Calculated properties

| formula | symmetry | system | method | remark | result |
|---|---|---|---|---|---|
| LiPb2Br4Cl | C2/m | - | HSE06 hybrid DFT | - | calculated E_gap 3.73 eV |
| ZrMoSe4 | Cm | - | r2SCAN+D3(BJ) | - | calculated E_gap 0.00 eV |
| MoAl | Fd-3m | - | r2SCAN meta-GGA | - | reflectivity (450 nm) 50 %; reflectivity (550 nm) 47 %; reflectivity (633 nm) 62 %; reflectivity (650 nm) 63 % |
| RbLaS2 | R-3m | - | r2SCAN+rVV10 | - | shear modulus G 24 GPa; Young's modulus E 61 GPa |
| Rh4CuGa3 | R-3m | - | r2SCAN meta-GGA | - | Vzz at the Cu nucleus -0.44 ×10²¹ V/m²; η of the EFG at Cu 0.00; size of the Cu NMR quadrupolar coupling CQ 2.33 MHz; highest Cu NQR frequency 1.16 MHz |
| HfZrO4 | P21/c | temperature: 300, mass of: Zr, mass: 178.5 | Boltzmann equation in r2SCAN, with Zr's mass set to 178.5 | - | Tr(κph)/3 at T = 300 K from the phonon Boltzmann equation at the r2SCAN level, with one atomic species assigned a different mass 17.32 W/(m·K); maximum directional κL at 300 K from the r2SCAN phonon Boltzmann transport equation with one element's mass modified 21.41 W/(m·K); minimum over directions of the lattice thermal conductivity κl at 300 K from r2SCAN Boltzmann transport with mass substitution on one element 15.05 W/(m·K); κL,max/κL,min at 300 K (r²SCAN, BTE, mass of one element modified) 1.42; κ_lat (avg., isotopically pure, 300 K, r2SCAN-BTE, mass of one element modified) 17.57 W/(m·K); mean relative phonon linewidth at 300 K (BTE, r2SCAN, one element's mass changed) 1.75 % |
| Nb2V3Ga | R-3m | - | r2SCAN meta-GGA | - | absorption cross section per unit volume of a small sphere in water from 400 to 700 nm 12 μm²/μm³; absorption cross section per unit volume of a small sphere in water from 700 to 1350 nm 4.2 μm²/μm³ |
| cubic CaS (100) deposited on cubic ZnAl2O4 (100) | - | - | r2SCAN+rVV10 with HSE06 band edges | - | Ev(film) - Ev(substrate) 2.03 eV; Ec(film) - Ec(substrate) -0.614 eV |
| Ag2PbF8 | C2/m | - | r2SCAN+rVV10 | - | calculated E_gap 0.48 eV |
| cubic thulium dihydride | - | - | r2SCAN meta-GGA | - | rms atomic displacement of thulium per Cartesian direction at 298 K 0.070 Å; rms atomic displacement of hydrogen per Cartesian direction at 298 K 0.134 Å |
| Zr6PtSi2 | P-62m | - | r2SCAN meta-GGA | - | average atomic basin volume of zirconium from Bader analysis 17.0 Å^3; average atomic basin volume of platinum from Bader analysis 27.4 Å^3; average atomic basin volume of silicon from Bader analysis 25.7 Å^3 |
| Cs3NpO2Cl4 | C2/c | - | r2SCAN+rVV10 | - | elastic constant C44 10.1 GPa; elastic constant C55 9.6 GPa; elastic constant C66 12.0 GPa; elastic constant C15 2.3 GPa; elastic constant C25 3.9 GPa; elastic constant C35 -2.9 GPa |
| Cr4Al | I4/mmm | - | r2SCAN meta-GGA | - | net magnetization 0.00 μB per atom |
| Ni4Ag4Ge | I4/mmm | - | MACE-MPA-0 (machine-learned potential) | without LO-TO splitting | ω_max(Γ) 201 cm-1 |
| NiMn(BO3)2 | R-3 | start: r²SCAN | G0W0 from r2SCAN | - | G0W0 quasiparticle band gap (r2SCAN starting point) 2.92 eV; smallest same-spin direct gap from G0W0 on top of r²SCAN 3.02 eV; CBM spin splitting (G0W0, r²SCAN starting point) 0.22 eV; energy separation between the spin-up and spin-down valence band maxima in single-shot GW starting from r2SCAN 0.37 eV |
| CoRhPt | I4mm | - | r2SCAN meta-GGA | - | average atomic basin volume of cobalt from Bader analysis 10.0 Å^3; average atomic basin volume of rhodium from Bader analysis 14.4 Å^3; average atomic basin volume of platinum from Bader analysis 16.4 Å^3 |
| Ta3MoN2 | P3m1 | -1.5% (0001) biaxial strain | rMS-RPBEl | - | atomic volume 13.0 Å³ per atom |
| HfS2 | P21/m | (001) surface, ending in S over Hf | r2SCAN meta-GGA | - | scalar surface stress ½ Tr f (positive if tensile) 2.1 N/m |
| Y2CoP | Amm2 | - | r2SCAN with spin–orbit coupling | - | orbital magnetic moment of cobalt with spins along the b axis 0.068 Bohr magnetons |
| LuBiO3 | Pnma | hole carriers | r2SCAN with spin–orbit coupling | - | (PF/τ)_max (300 K, abs(S) ≥ 100 μV/K) 6.0 ×10¹⁰ W/(m K² s) |
| Na3Th(CO3)4 | R32 | - | r2SCAN meta-GGA | - | spontaneous magnetization 0.047 T |
| AgCuCdSiSe4 | I-4 | - | r2SCAN meta-GGA | - | bulk elastic modulus 61 GPa |
| phosphorus occupying the silicon site at the interface of CaF2 grown on (111)-oriented silicon | - | 1.95·10¹⁴ at./cm² | HSE06 hybrid DFT | an idealized interface; this method failed its lab check | E(impurity at interface) − E(impurity in bulk Si) -0.31 eV |
| BaCuZn4 | C2/m | - | r2SCAN meta-GGA | - | average atomic basin volume of barium from Bader analysis 27.6 Å^3; average atomic basin volume of copper from Bader analysis 17.6 Å^3; average atomic basin volume of zinc from Bader analysis 19.2 Å^3 |